First-principles data

Cr5Ge3C (space group No. 193) | r²SCAN | 3d-projected local density of states at the Fermi level per eV per chromium atom: 0.89 | 4s-projected local density of states at the Fermi level per eV per germanium atom: 0.029 | 4p-projected local density of states at the Fermi level per eV per germanium atom: 0.15 | 2p-projected local density of states at the Fermi level per eV per carbon atom: 0.14
La6Sb2Te3Se (space group No. 12) | r2SCAN+rVV10 | 4p-projected local density of states at the Fermi level per eV per selenium atom: 0.043
Y6Ge2PSe3 (space group No. 12) | r²SCAN | 4d-projected local density of states at the Fermi level per eV per yttrium atom: 0.28 | 4s-projected local density of states at the Fermi level per eV per germanium atom: 0.001 | 4p-projected local density of states at the Fermi level per eV per germanium atom: 0.090 | 3p-projected local density of states at the Fermi level per eV per phosphorus atom: 0.041 | 4p-projected local density of states at the Fermi level per eV per selenium atom: 0.040
Al8Au4CaSi (space group No. 99) | r²SCAN | 3d-projected local density of states at the Fermi level per eV per calcium atom: 0.28 | 5d-projected local density of states at the Fermi level per eV per gold atom: 0.052 | 3p-projected local density of states at the Fermi level per eV per aluminum atom: 0.27 | 3p-projected local density of states at the Fermi level per eV per silicon atom: 0.26